Calculated properties

| Compound | Symmetry | Case | Theory | Remark | Result | expt. |
|---|---|---|---|---|---|---|
| CoZr2S4 | Cm | - | r2SCAN shifted to the HSE06 gap | - | calculated onset–gap separation (E_onset − E_gap) 0.81 eV; optical absorption edge at 10 μm⁻¹ (direct transitions only) 1.16 eV; direct optical absorption coefficient α at λ = 589 nm 34 per μm; ideal solar conversion efficiency of a 0.5 micron thick PV cell without phonon-assisted absorption 1.6 % | - |
| ilmenite-type lithium niobate | - | - | r2SCAN | - | compression modulus 91 GPa | LiNbO3 (R3c): bulk modulus 112 GPa |
| Na2SrV4O12 (sodium strontium vanadium oxide) | P4/nbm | - | r2SCAN | - | V 3d PDOS per atom integrated over occupied states 2.9; DOS-weighted average of E − E_VBM over occupied V 3d states -2.98 eV; O 2p PDOS per atom integrated over occupied states 4.8; DOS-weighted average of E − E_VBM over occupied O 2p states -1.95 eV | - |
| intermetallic BaBi | C2/m | - | r2SCAN+rVV10 | - | calculated band gap Eg 0.00 eV | - |
| intermetallic PtCu2Au5 | Pbam | - | r2SCAN | - | volume-normalised absorption cross-section of a small spherical particle in water over 400–700 nm 22 μm²/μm³; volume-normalised absorption cross-section of a small spherical particle in water over 700–1350 nm 4.0 μm²/μm³ | - |
| intermetallic MgHf2Pd3 | P4/mmm | - | r2SCAN | - | imaginary part of the interband dielectric function at 0.5 eV 92; imaginary part of the interband dielectric function at 0.75 eV 44; imaginary part of the interband dielectric function at 1 eV 23; imaginary part of the interband dielectric function at 1.25 eV 14; imaginary part of the interband dielectric function at 1.5 eV 12; imaginary part of the interband dielectric function at 2 eV 7.7 | - |
| δ-Al3Ni2 | P-3m1 | Bi at the Al position (6-fold site), substitution level 1/18 | PBEsol | - | DOS within ~0.4 eV of EF 0.272 states/eV per atom | - |
| KNaPdH4 (potassium sodium palladium hydride) | I-4m2 | - | r2SCAN shifted to the HSE06 gap | - | optical absorption edge at 1 μm⁻¹ (direct transitions only) 3.54 eV; calculated onset–gap separation (E_onset − E_gap) 0.01 eV; optical absorption edge at 10 μm⁻¹ (direct transitions only) 4.20 eV; direct optical absorption coefficient α at λ = 589 nm 0.00 per μm; ideal solar conversion efficiency of a 0.5 micron thick PV cell without phonon-assisted absorption 1.1 % | - |
| tetragonal SrCuO2 | - | - | r2SCAN+U | - | magnetic moment per atom 0.00 μB/atom | - |
| intermetallic IrAgCu2 | P2/m | - | optB86b-vdW | - | mean atomic volume 13.8 A^3/atom | - |
| Ag2CdSnSe2S2 | Fmm2 | - | r2SCAN + SOC | - | SOC-induced valence-band spin splitting 3 meV; valence-band spin-splitting coefficient α 0.11 eV Å; conduction-band spin splitting Δc 6 meV; spin-splitting parameter α of the conduction band 0.53 eV Å | - |
| Y4Sb2TeSe | P2/m | - | r2SCAN+rVV10 | - | Y 4d PDOS per atom integrated over occupied states 2.1; centroid of the occupied Y 4d PDOS (EF = 0) -3.41 eV; Sb 5s PDOS per atom integrated over occupied states 1.5; centroid of the occupied Sb 5s PDOS (EF = 0) -9.99 eV; Sb 5p PDOS per atom integrated over occupied states 3.9; centroid of the occupied Sb 5p PDOS (EF = 0) -3.05 eV | - |
| intermetallic YPt2Ga2 | P4/nmm | - | r2SCAN | - | imaginary part of the interband dielectric function at 3 eV 8.0; imaginary part of the interband dielectric function at 5 eV 7.3 | - |
| CeTcMnSi2 (cerium technetium manganese silicide) | I-4m2 | - | r2SCAN | - | bare plasma frequency ωpl 2.27 eV; Fermi velocity vF (rms) 2.61 ×10⁵ m/s; ρλ 28.4 ×10⁻¹⁶ Ω m²; transport spin polarization -13 % | - |
| amorphous Ta–Cu–Ir–Pt (62 at.% Ta, 23 at.% Cu, 8 at.% Ir and 7 at.% Pt) | - | - | r2SCAN | a learned potential made the glass; some cells are partly ordered | Kubo–Greenwood ρdc at 300 K 162 uOhm cm | - |
| intermetallic ScCu8Zn4 | I4/mmm | - | r2SCAN | - | Sc-3d N(EF) per eV per Sc atom 1.09; Cu-3d N(EF) per eV per Cu atom 0.090; Zn-3d N(EF) per eV per Zn atom 0.010 | - |
| gallium phosphide (110) | - | - | r2SCAN | - | surface energy per unit area 0.91 J m-2 | surface energy 1.9 J/m² (zinc-blende, (110) face) |
| Ti2Ni2AlSb (titanium nickel aluminum antimonide) | I-42d | - | r2SCAN | - | linear pressure coefficient of Eg 6.0 meV/GPa; calculated V(dE_g/dV) -0.84 eV; calculated hydrostatic deformation potential of the lowest direct gap (dE/d ln V) -0.92 eV; K 139 GPa | - |
| RbNaMg2P2 (rubidium sodium magnesium phosphide) | P4mm | - | r2SCAN+rVV10 | - | hole effective mass mh* in the (001) plane 0.64 m_0; hole effective mass along [001] 10 m_0 | - |
| BeMnSi2O6 | C2/c | - | r2SCAN+U | - | mh at 3° to [001] 9.7 m_0 | - |
| intermetallic LaPt2In7 | I4/mmm | - | r2SCAN | - | calculated band-gap energy (incl. SOC) 0.00 eV | - |
| CaZn5 | P6/mmm | - | r2SCAN | - | ⟨q_Bader⟩(Ca) 1.37 e; ⟨q_Bader⟩(Zn) -0.27 e | - |
| BaAu2GaGe (barium gold gallium germanide) | I-4m2 | - | PBEsol | - | lowest ω_opt(Γ) (< 0 if imaginary) 57.22 cm-1; phonon-limited basal-plane resistivity at 300 K 19.12 uOhm cm; c-axis ρe-ph at 300 K 63.77 uOhm cm; λ 0.558; average distance an electron travels between collisions at 300 K 6.360 nm | - |
| KNaHfBr6 (potassium sodium hafnium bromide) | P-31c | - | r2SCAN+rVV10 | - | ⟨q_Bader⟩(K) 0.86 e; ⟨q_Bader⟩(Na) 0.87 e; ⟨q_Bader⟩(Hf) 2.35 e; ⟨q_Bader⟩(Br) -0.68 e | - |